Task: estimate the DFT (PBEsol) result for trigonal CoAgAl in P3m1, #156.
Answer: elastic stiffness constant C13 80.53 GPa, elastic stiffness constant C33 219.7 GPa, elastic stiffness constant C44 44.25 GPa, maximum local spin moment 1.837 μB, Poisson's ratio (Voigt–Reuss–Hill average) 0.340 and v_L (polycrystal) 5.024 km s⁻¹

Q: What does DFT (PBEsol) give for trigonal Mg₂Zn₄Se₃Te₃ in P3m1, #156?
A: The elastic stiffness constant C13 is 31.37 GPa, the elastic stiffness constant C33 is 91.24 GPa, the elastic stiffness constant C44 is 15.34 GPa, the Poisson's ratio (Voigt–Reuss–Hill average) is 0.327, the v_L (polycrystal) is 3.960 km s⁻¹ and the transverse elastic wave velocity in the polycrystal is 2.009 km s⁻¹.

Task: estimate the DFT (PBEsol) result for trigonal NaInRuH₆ in P312, #149.
Answer: elastic stiffness constant C13 11.82 GPa, elastic stiffness constant C33 39.60 GPa, elastic stiffness constant C44 6.63 GPa, Poisson's ratio (Voigt–Reuss–Hill average) 0.327, v_L (polycrystal) 3.974 km s⁻¹ and transverse elastic wave velocity in the polycrystal 2.017 km s⁻¹

Q: What does DFT (PBEsol) give for tetragonal TiNbIn₂ in P4/mmm, #123?
A: The elastic stiffness constant C13 is 94.57 GPa, the elastic stiffness constant C33 is 185.8 GPa, the elastic stiffness constant C44 is 89.23 GPa, the intraband plasma frequency ω_p (isotropic average) is 4.227 eV, the in-plane Drude plasma frequency is 4.295 eV and the Drude plasma frequency for light polarized along c is 4.086 eV.

Task: estimate the rVV10 result for rhombohedral Pb₂TeI₂ in R3̄m, #166.
Answer: elastic stiffness constant C13 16.37 GPa, elastic stiffness constant C33 30.03 GPa, elastic stiffness constant C44 12.61 GPa and Poisson's ratio (Voigt–Reuss–Hill average) 0.291

Task: estimate the DFT (PBEsol) result for tetragonal Mg₂Hg₂SeTe₃ in P4̄m2, #115.
Answer: elastic stiffness constant C13 35.40 GPa, elastic stiffness constant C33 49.30 GPa, elastic stiffness constant C44 16.44 GPa, Poisson's ratio (Voigt–Reuss–Hill average) 0.362, v_L (polycrystal) 3.128 km s⁻¹ and transverse elastic wave velocity in the polycrystal 1.456 km s⁻¹

Task: estimate the DFT (PBEsol) result for V2GaC in R3m.
Answer: elastic stiffness constant C13 116.2 GPa, elastic stiffness constant C33 343.0 GPa, elastic stiffness constant C44 147.1 GPa, intraband plasma frequency ω_p (isotropic average) 3.985 eV, in-plane Drude plasma frequency 4.655 eV and Drude plasma frequency for light polarized along c 2.070 eV

Task: estimate the DFT (PBEsol) result for Hf2MoAg in P4/mmm.
Answer: elastic stiffness constant C13 110.2 GPa, elastic stiffness constant C33 164.6 GPa, elastic stiffness constant C44 57.44 GPa, intraband plasma frequency ω_p (isotropic average) 4.856 eV, in-plane Drude plasma frequency 4.718 eV and Drude plasma frequency for light polarized along c 5.120 eV